compound	symmetry	system	method	remark	result
trigonal F6GaInMn	P312	-	DFT-r2SCAN	-	hole conductivity effective mass (directional harmonic mean) 2.821 m0; maximum spin magnetic moment on a single atom 4.437 Bohr magnetons
Cd2HgMgS4	Pmm2	-	DFT-PBEsol	doubtful	hole conductivity effective mass (directional harmonic mean) 0.318 m0
monoclinic Cl4PbRb2	C2/m	-	DFT-r2SCAN	-	hole conductivity effective mass (directional harmonic mean) 2.068 m0
Ag4Zn2Si2Se7S	P1	-	DFT-PBEsol	doubtful	hole conductivity effective mass (directional harmonic mean) 0.585 m0
C4H10N2O4	Pccn	-1% biaxial strain in the (010) plane	HISS	doubtful	hole conductivity effective mass (directional harmonic mean) 2.879 m0
Hf3TiS8	R-3m	-	DFT (LDA)	doubtful: the gap is so narrow that the bands may be inverted	hole conductivity effective mass (directional harmonic mean) 0.276 m0
tetragonal O6Pb2SiTi	P4/mmm	-	PBEsol+U	-	hole conductivity effective mass (directional harmonic mean) 0.387 m0
tetragonal S4Sc2Sr	I422	-	DFT-r2SCAN	-	hole conductivity effective mass (directional harmonic mean) 1.174 m0
trigonal LiNaSe2Zn	P3m1	-	AM05	-	hole conductivity effective mass (directional harmonic mean) 0.472 m0
trigonal I7Nb3Te	P3m1	-	TASK	doubtful	hole conductivity effective mass (directional harmonic mean) 2.111 m0
monoclinic Cl4CsRb2Tl	P2/m	-	DFT-HSE06	doubtful	hole conductivity effective mass (directional harmonic mean) 2.451 m0
monoclinic Al2InP2Sb	Cm	-	MN15-L	doubtful	hole conductivity effective mass (directional harmonic mean) 0.281 m0
monoclinic CsRb7Te4	Pm	-	DFT-r2SCAN	-	hole conductivity effective mass (directional harmonic mean) 1.611 m0; highest Γ-point phonon frequency of the simulation cell 101.8 cm^-1; E_mix (ref. Cs2Te and Rb2Te, both Pnma) 9.587 meV per atom
orthorhombic InO7SbY2	Ama2	-	DFT-r2SCAN	-	hole conductivity effective mass (directional harmonic mean) 2.241 m0
double perovskite tricalcium tungstate	-	ε_[100] = +1.2%, uniaxial	MS2	doubtful	hole conductivity effective mass (directional harmonic mean) 4.182 m0
tetragonal BiBrCa4S2	I4/mmm	-	BEEF-vdW	-	hole conductivity effective mass (directional harmonic mean) 0.427 m0; GH 26.14 GPa; modulus of elasticity (Hill average) 64.05 GPa; elastic constant C11 88.49 GPa; elastic constant C12 16.48 GPa; elastic constant C13 15.92 GPa